Computed values

Compound & Symmetry & Case & Theory & Remark & Result \\
\hline
tetragonal In$_2$Zn$_2$ScLu$_3$ & No. 107 & - & PET-OMAD-S (machine-learned potential) & - & G$_{Hill}$ 29.03 GPa; Young's modulus (Voigt–Reuss–Hill average) 76.54 GPa; maximum phonon frequency at Γ (simulation cell) 184.7 1/cm; alloy formation enthalpy from the P4/mmm parent compounds Sc$_2$ZnIn and Lu$_2$ZnIn 18.80 meV/atom; Poisson's ratio from the Hill-averaged bulk and shear moduli 0.318; longitudinal acoustic velocity (polycrystalline average) 3.489 km/s \\
In6NP4As & P3m1 & - & optPBE-vdW & - & G$_{Hill}$ 26.94 GPa; Young's modulus (Voigt–Reuss–Hill average) 70.09 GPa; single-crystal elastic constant C11 97.08 GPa; single-crystal elastic constant C12 41.17 GPa; single-crystal elastic constant C13 34.09 GPa; single-crystal elastic constant C33 115.4 GPa \\
Al3In3N3P2As & P1 & - & PET-OMat-S (machine-learned potential) & - & G$_{Hill}$ 41.81 GPa; Young's modulus (Voigt–Reuss–Hill average) 106.4 GPa; Poisson's ratio from the Hill-averaged bulk and shear moduli 0.272; empirically predicted hardness H$_V$ 6.314 GPa; longitudinal acoustic velocity (polycrystalline average) 5.348 km/s; v$_t$ (polycrystal) 2.991 km/s \\
monoclinic Ti$_3$CrP$_4$ & No. 10 & - & PET-OMat-S (machine-learned potential) & not the ground state & G$_{Hill}$ 72.05 GPa; Young's modulus (Voigt–Reuss–Hill average) 178.0 GPa; Poisson's ratio from the Hill-averaged bulk and shear moduli 0.235; longitudinal acoustic velocity (polycrystalline average) 6.929 km/s; v$_t$ (polycrystal) 4.078 km/s; θ$_D$ from the mean sound velocity 541.9 K \\
monoclinic CaP$_4$ & No. 14 & - & PBEsol & - & G$_{Hill}$ 22.18 GPa; Young's modulus (Voigt–Reuss–Hill average) 58.14 GPa; Poisson's ratio from the Hill-averaged bulk and shear moduli 0.311; longitudinal acoustic velocity (polycrystalline average) 5.789 km/s; v$_t$ (polycrystal) 3.034 km/s \\
tetragonal Sn$_2$MoNb$_5$ & No. 115 & - & PET-OMat-S (machine-learned potential) & - & G$_{Hill}$ 49.57 GPa; Young's modulus (Voigt–Reuss–Hill average) 134.8 GPa; single-crystal elastic constant C11 229.6 GPa; single-crystal elastic constant C12 131.2 GPa; single-crystal elastic constant C13 115.3 GPa; single-crystal elastic constant C33 252.0 GPa \\
orthorhombic Ca$_4$Sr$_3$BaSb$_4$ & No. 38 & - & PET-OMat-S (machine-learned potential) & - & G$_{Hill}$ 22.15 GPa; Young's modulus (Voigt–Reuss–Hill average) 53.60 GPa; maximum phonon frequency at Γ (simulation cell) 217.3 1/cm; alloy formation enthalpy from the I4/mmm parent compounds SrCaSb and BaCaSb 5.196 meV/atom; Poisson's ratio from the Hill-averaged bulk and shear moduli 0.210; longitudinal acoustic velocity (polycrystalline average) 3.864 km/s \\
rhombohedral Ga$_2$Mg$_3$O$_6$ & No. 160 & - & r2SCAN & - & G$_{Hill}$ 52.16 GPa; Young's modulus (Voigt–Reuss–Hill average) 141.1 GPa; single-crystal elastic constant C11 236.7 GPa; single-crystal elastic constant C12 155.4 GPa; single-crystal elastic constant C13 98.82 GPa \\
cubic GaPtTi$_6$ & No. 200 & - & PET-MAD-S 1.6 (machine-learned potential) & - & G$_{Hill}$ 51.39 GPa; Young's modulus (Voigt–Reuss–Hill average) 136.1 GPa; single-crystal elastic constant C11 210.6 GPa; single-crystal elastic constant C12 87.98 GPa; single-crystal elastic constant C44 45.67 GPa; Poisson's ratio from the Hill-averaged bulk and shear moduli 0.324 \\
trigonal Bi$_2$CF$_2$ & No. 164 & - & SevenNet-0 (machine-learned potential) & - & G$_{Hill}$ 20.86 GPa; Young's modulus (Voigt–Reuss–Hill average) 52.35 GPa; single-crystal elastic constant C11 89.93 GPa; single-crystal elastic constant C12 42.31 GPa; single-crystal elastic constant C13 19.74 GPa; single-crystal elastic constant C33 31.97 GPa \\
hexagonal Zr$_3$ZnC$_2$ & No. 194 & - & PET-OMat-S (machine-learned potential) & - & G$_{Hill}$ 64.29 GPa; Young's modulus (Voigt–Reuss–Hill average) 163.8 GPa; single-crystal elastic constant C11 269.2 GPa; single-crystal elastic constant C12 88.23 GPa; single-crystal elastic constant C13 62.67 GPa; single-crystal elastic constant C33 162.7 GPa \\
KMgBiI6 & P312 & - & PET-OMAD-S (machine-learned potential) & - & G$_{Hill}$ 4.05 GPa; Young's modulus (Voigt–Reuss–Hill average) 10.79 GPa; single-crystal elastic constant C11 22.13 GPa; single-crystal elastic constant C12 12.38 GPa; single-crystal elastic constant C13 7.87 GPa; single-crystal elastic constant C33 9.72 GPa \\
orthorhombic FePtCo & No. 44 & - & PET-OMat-S (machine-learned potential) & - & G$_{Hill}$ 141.7 GPa; Young's modulus (Voigt–Reuss–Hill average) 340.3 GPa; Poisson's ratio from the Hill-averaged bulk and shear moduli 0.201; longitudinal acoustic velocity (polycrystalline average) 5.153 km/s; v$_t$ (polycrystal) 3.154 km/s; θ$_D$ from the mean sound velocity 452.3 K \\
rhombohedral AuPd$_2$Sr$_4$ & No. 160 & R3m order with 75% unlike pairs & PET-OMat-S (machine-learned potential) & - & G$_{Hill}$ 13.90 GPa; Young's modulus (Voigt–Reuss–Hill average) 36.33 GPa; maximum phonon frequency at Γ (simulation cell) 129.3 1/cm; energy relative to the R-3m ordering with 100% unlike pairs -2.728 meV/atom; Poisson's ratio from the Hill-averaged bulk and shear moduli 0.307; longitudinal acoustic velocity (polycrystalline average) 2.933 km/s \\
CrB-type NiHf & - & - & PET-OMAD-S (machine-learned potential) & - & G$_{Hill}$ 47.48 GPa; Young's modulus (Voigt–Reuss–Hill average) 128.5 GPa; Poisson's ratio from the Hill-averaged bulk and shear moduli 0.353; longitudinal acoustic velocity (polycrystalline average) 4.093 km/s; v$_t$ (polycrystal) 1.949 km/s; θ$_D$ from the mean sound velocity 260.3 K \\
rhombohedral Cd$_3$BeTeS$_3$ & No. 160 & - & PBEsol & - & G$_{Hill}$ 21.73 GPa; Young's modulus (Voigt–Reuss–Hill average) 58.22 GPa; single-crystal elastic constant C11 90.45 GPa; single-crystal elastic constant C12 42.76 GPa; single-crystal elastic constant C13 43.16 GPa \\